Simulation summary

r2SCAN+rVV10 run on monoclinic C₈H₇KS₂ [P2₁/c] finished: centroid of the occupied S 3p PDOS (E_VBM = 0) = -1.79 eV
r2SCAN+SOC run on tetragonal VCuSn₄ intermetallic [P4/mcc] finished: magnetocrystalline anisotropy K = -0.038 MJ/m³, magnetocrystalline anisotropy (MCA) = -0.030 meV per magnetic atom
r²SCAN run on tetragonal BaAu₃Ge (barium gold germanide) [P4/nmm] finished: zz component of the Ge electric-field-gradient tensor in its principal axis system = 4.28 ×10²¹ V/m², quadrupole asymmetry parameter for germanium = 0.00, size of the Ge NMR quadrupolar coupling C_Q = 20.3 MHz, frequency of the uppermost Ge NQR line = 3.38 MHz
r²SCAN run on rhombohedral Y₃Fe₆Co₂Ni intermetallic [R-3m] finished: mean Bader charge on yttrium atoms = 1.51 e, mean Bader charge on iron atoms = -0.39 e, mean Bader charge on cobalt atoms = -0.57 e, mean Bader charge on nickel atoms = -1.08 e
HSE06 run on triclinic Li₂W₂O₇ (lithium ditungstate) [P-1], Li vacancy, site 2i at 0.31 0.24 0.4 finished: (+/0) thermodynamic transition level above the valence band edge = 0.85 eV, (+/0) thermodynamic transition level below the conduction band edge = 4.26 eV, (0/-) thermodynamic transition level above the valence band edge = 0.89 eV, (0/-) thermodynamic transition level below the conduction band edge = 4.22 eV
r²SCAN run on rhombohedral Y₂SeH₄ [R-3m] finished: mean atomic volume = 12.6 Å³ per atom
r²SCAN run on hexagonal LaAgSn intermetallic [P-6m2] finished: small-sphere absorption in water over the 400–700 nm range = 17 μm²/μm³, small-sphere absorption in water over the 700–1350 nm range = 5.5 μm²/μm³
r2SCAN+rVV10 run on tetragonal Zn₂BiSb₃ (zinc bismuth antimonide) [P4₁] finished: calculated density = 6.18 g/cm3, E_coh = 2.38 eV/atom
r²SCAN run on K2Pb(OH)6 [R-3], at 300 K finished: cubic anharmonic force as a percentage of the harmonic force at classical thermal displacements = 22
r²SCAN run on cubic Ni₂TiSn intermetallic [Fm-3m] finished: average atomic basin volume of nickel from Bader analysis = 14.0 Å³, average atomic basin volume of titanium from Bader analysis = 10.0 Å³, average atomic basin volume of tin from Bader analysis = 17.8 Å³
PBE0 run on cubic boron nitride, defect pair of substitutional Si on the B site and substitutional C on the N site finished: binding energy for (C(N)–Si(B))⁺ from C(N)⁰ + Si(B)⁺ (positive = bound) = 0.05 eV, binding energy for (C(N)–Si(B))⁰ from C(N)⁻ + Si(B)⁺ (positive = bound) = 1.04 eV
HSE06 run on monoclinic Al₄(P₂S₆)₃ [C2], substitutional As on the S site, site 4c at 0.08 0.18 0.23 finished: (+/0) thermodynamic transition level above the valence band edge = 1.16 eV, (+/0) thermodynamic transition level below the conduction band edge = 2.04 eV, (0/-) thermodynamic transition level above the valence band edge = 1.19 eV, (0/-) thermodynamic transition level below the conduction band edge = 2.01 eV
PBEsol+DMFT at 600 K with a fixed double counting run on Zr6PtSb2 [P-62m] finished: minimum of the magnetic-ion character at the VBM and at the CBM (DMFT, 0 if gapless or if the gap is set by a wide band) = 0.00 %
r2SCAN+rVV10 with HSE06 band edges run on strontium metavanadate (100) covered by tin disulfide (0001) finished: hole barrier from SnS₂ into SrV₂O₆ = 2.86 eV, electron barrier from SrV₂O₆ into SnS₂ = 0.933 eV
r2SCAN+rVV10 with HSE06 band edges run on strontium bromide (100) covered by YCuO₂ (10-10) finished: hole barrier from YCuO₂ into SrBr₂ = 1.08 eV, electron barrier from SrBr₂ into YCuO₂ = -0.50 eV
r2SCAN+SOC run on spinel CdCr2Se4 [Fd-3m] finished: magnetization due to electron spin = 0.44 T; vs experiment: saturation magnetisation = 0.45 T (extrapolated to 0 K)